Computed values

Q: What does r2SCAN give for hexagonal Ag5Cu3F12 (space group No. 189)?
A: The magnetic moment is 4.0 μB/formula unit.

Q: What does r2SCAN give for Co3AgCu4 (space group P2/m) (remark: another spin order may be lower)?
A: The magnetic moment per formula unit is 5.40 μB.

Task: estimate the r2SCAN+rVV10 result for monoclinic As2SeS2 (space group No. 12).
Answer: total magnetic moment 0.00 μB per formula unit

Task: estimate the r2SCAN+rVV10 result for cubic TaFe3 (space group No. 225).
Answer: magnetic moment per formula unit 5.73 μB

Q: What does PBEsol give for tetragonal Fe8GaC4 (space group No. 87) (remark: another spin order may be lower)?
A: The magnetic moment per formula unit is 9.78 μB.

Task: estimate the AM05 result for MnGa12 (space group Im-3).
Answer: magnetic moment per formula unit 0.37 μB

Q: What does r2SCAN give for rhombohedral Lu2In2Te3Se (space group No. 160)?
A: The net magnetic moment is 0.00 μB per formula unit.

Q: What does optB88-vdW give for SrFeAl2 (space group P21/m)?
A: The net moment is 0.00 μB/formula unit.

Q: What does HSEsol give for tetragonal TmSc2O4I (space group No. 123) (remark: another spin order may be lower)?
A: The total spin moment is 2.0 μB per formula unit.

Task: estimate the r2SCAN result for Sr2PtIn3 (space group Cm).
Answer: magnetic moment 0.00 μB/formula unit

Task: estimate the r2SCAN result for orthorhombic Cu5P2 (space group No. 72).
Answer: magnetic moment per formula unit 0.00 μB

Task: estimate the r2SCAN result for cubic Fe4Co8SiGe3 (space group No. 221).
Answer: total magnetic moment 23.99 μB/formula unit